Computed values

Task: estimate the r2SCAN+rVV10 result for AgRhBr4 (C2/m, #12).
Answer: hole eff. mass (b direction) 0.56 m0, hole effective mass perpendicular to the ab plane 1.3 m0 and hole effective mass along a 3.5 m0

Q: What does r2SCAN+U+rVV10 give for Cs2CrCl5 (P4/mmm, #123)?
A: The m_h (∥ ab) is 1.9 m0.